{"formula": "Ni2RhCu", "sg": "#8", "xc": "r2SCAN meta-GGA", "g(EF) [per eV per atom]": 0.75}
{"formula": "MgTi2Pd9", "sg": "#123", "xc": "r2SCAN meta-GGA", "g(EF) [per eV per atom]": 0.57}
{"formula": "Mg2Rh4Zn2B", "sg": "#139", "xc": "r2SCAN meta-GGA", "g(EF) [per eV per atom]": 0.28}
{"formula": "Cs2RbSnSb2", "sg": "Ibam", "xc": "r2SCAN+rVV10", "g(EF) [per eV per atom]": 0.36}
{"formula": "Y4TeSe2S", "sg": "#10", "xc": "r2SCAN meta-GGA", "g(EF) [per eV per atom]": 0.34}
{"formula": "NaTcH2Cl8", "sg": "#12", "xc": "r2SCAN+rVV10", "g(EF) [per eV per atom]": 0.31}
{"formula": "AgCu3Co4O12", "sg": "#204", "xc": "r2SCAN+U", "g(EF) [per eV per atom]": 0.53}
{"formula": "V3FeRu4", "sg": "#166", "xc": "r2SCAN meta-GGA", "g(EF) [per eV per atom]": 0.75}